First-principles data

## Ag3SnCl8 (silver tin chloride) (C222)
HSE results
max. abs. magnetic moment per Cl atom (within atomic spheres): 0.15 μB
max. abs. magnetic moment per Ag atom (within atomic spheres): 0.14 μB

## intermetallic Mg3RhIn (Cmcm)
r²SCAN results
DOS(EF): 0.32 per eV per atom

## intermetallic K2InAlSn4(010) surface (Cc)
r2SCAN+rVV10 results
work function Φ: 3.21 eV

## AuSnInSe3 (gold tin indium selenide) (Cmcm)
r²SCAN results
mh* (harmonic average over directions): 0.347 m0

## LuScTe2 (lutetium scandium telluride) (P-3m1)
G₀W₀@r2SCAN results
G0W0 electron lifetime at 2 eV: 2.1 fs
electron inelastic mean free path λ at 2 eV in the G0W0 approximation: 0.8 nm
electron inelastic mean free path λ at 5 eV in the G0W0 approximation: 0.5 nm

## intermetallic Ba12Rh5Ag (C2/m)
r2SCAN+rVV10, with independent particles results
extinction coefficient k of the film at 365 nm: 2.29
n (film, λ = 365 nm): 1.72

## amorphous-SiO2/mostly crystalline HfO2 interface with an oxide layer of Sc and Ge in a 75:25 ratio
r²SCAN results
remark: a learned potential made the glass
ΔVth: -0.050 V
increase in total thickness (Δd): 2.225 angstrom
E_form per cation w.r.t. crystalline oxide: 0.247 eV

## iodine monobromide (IBr) (P2_1/c), under an applied pressure of 3 GPa
r2SCAN+D3(BJ) results
theoretical direct gap Eg,dir: 1.765 eV